Computed values

## monoclinic Ta$_{6}$W$_{3}$Ru (P2$_{1}$/m, No. 11)
DFT (r2SCAN) results
elastic constant (C46): -12.4 GPa

## Sr2MnN2 (C2/m)
DFT (r2SCAN) results
elastic constant (C46): -6.3 GPa

## monoclinic CuBSeS (Cc, No. 9)
DFT (r2SCAN) results
elastic constant (C11): 205 GPa
elastic constant (C12): 41.9 GPa
elastic constant (C13): 84.1 GPa
elastic constant (C22): 202 GPa
elastic constant (C23): 84.4 GPa
elastic constant (C33): 157 GPa

## triclinic C$_{4}$H$_{3}$Cl$_{4}$O$_{4}$Rb (P$\bar{1}$, No. 2)
r2SCAN+rVV10 results
elastic constant (C24): -0.9 GPa
elastic constant (C25): -1.6 GPa
elastic constant (C26): 3.5 GPa
elastic constant (C34): -0.9 GPa
elastic constant (C35): -2.6 GPa
elastic constant (C36): 1.7 GPa